ErRhGe (erbium rhodium germanide) (space group Pnma, No. 62) by r2SCAN => plasma energy ħω_p 3.11 eV, r.m.s. Fermi speed 4.30 ×10⁵ m/s, figure of merit ρ_0λ 22.9 ×10⁻¹⁶ Ω m², min. plasma freq. 2.65 eV, largest intraband plasma frequency 3.57 eV, ρλ product along the best axis 16.7 ×10⁻¹⁶ Ω m²
CsTlRe2O8 (cesium thallium rhenium oxide) (space group P-3m1, No. 164) by r²SCAN+rVV10 shifted to the HSE06 gap => zero-frequency electronic refractive index 1.77, electronic dielectric constant 3.13, 589 nm refractive index 1.81, birefringence in the long-wavelength limit 0.009, double refraction for 589 nm light 0.014, Abbe's number 25